First-principles data

r2SCAN gives VNiIr2 (space group P4/mmm) a mean interband ε2 from 800 to 2500 nm of 59.

r2SCAN+D3(BJ)-ATM gives ordered ZnTe0.75Se0.25 (space group Amm2) a mean electronic relative permittivity of 7.066 and a long-wavelength refractive index (mean over directions) of 2.658.

r2SCAN with HSE06 band edges gives Si-site As in Be2GeSiP4 (space group I-4) a zero phonon line (hole capture at charge 0) of 1.41 eV, a relaxation energy (hole capture at charge 0) of 0.18 eV, a mean phonon energy (hole capture at charge 0) of 42 meV, a lower bound on the Huang Rhys factor (hole capture at charge 0) of 4.2, a classical barrier to nonradiative capture (hole capture at charge 0) of 2.14 eV and an emission peak if radiative (hole capture at charge 0) of 1.23 eV.

HSE06+SOC gives C15 Laves phase BaPd2 (space group Fd-3m) a undoped Seebeck coefficient with scattering by density of states (300 K) of 46 μV/K, a undoped Seebeck coefficient with scattering by density of states (600 K) of 89 μV/K and a undoped Seebeck coefficient with scattering by density of states (900 K) of 97 μV/K.